Computed values

Formula  Symmetry  Method  Remark  Result
lanthanum fluoride  P6<sub>3</sub>/mmc  hybrid DFT (HSE06)  -  unit-cell volume (8 atoms) 110.3 Å³; volume per atom 13.78 Å³
ordered NiVSi<sub>1.5</sub>Ge<sub>0.5</sub>  P4mm  WC  -  unit-cell volume (8 atoms) 98.08 Å³
LiBi  P63/mmc  DFT (r2SCAN)  -  volume of the conventional unit cell (4 atoms) 92.66 Å³
MgPb3S3Se  R3m  PET-MAD-S 1.6 (machine-learned potential)  -  cell volume V (hexagonal axes, Z = 3) 600.9 Å³
Sr<sub>4</sub>Bi<sub>3</sub>  I-43d  r²SCAN+rVV10  -  conventional cell volume 1032 Å³; number of formula units Z 4; volume per atom 36.84 Å³
Lu2InGaO6  P-6m2  DFT-PBEsol  doubtful  unit cell volume 127.9 Å³; number of atoms in the cell 10
Na<sub>2</sub>TlInTe<sub>4</sub>  I-42m  r²SCAN+rVV10  -  conventional cell volume 496.5 Å³; number of atoms in the cell 16; volume per atom 31.03 Å³
Pd<sub>9</sub>Au<sub>2</sub>In  P4/mmm  DFT (r2SCAN)  -  cell volume 187.9 Å³; number of formula units Z 1; volume per atom 15.66 Å³
spinel zinc gallate  -  DFT-PBEsol  -  cell volume V (56 atoms) 582.6 Å³
kesterite Cu<sub>2</sub>ZnSiTe<sub>4</sub>  -  DFT (r2SCAN)  -  conventional cell volume 424.8 Å³; number of atoms in the cell 16
Ca<sub>3</sub>Cu<sub>2</sub>Zn<sub>2</sub>P<sub>4</sub>  P-3m1  r²SCAN+rVV10  -  unit cell volume 202.5 Å³; number of atoms in the cell 11
xenotime yttrium phosphate  -  DFT-PBE  -  conventional cell volume (24 atoms) 293.8 Å³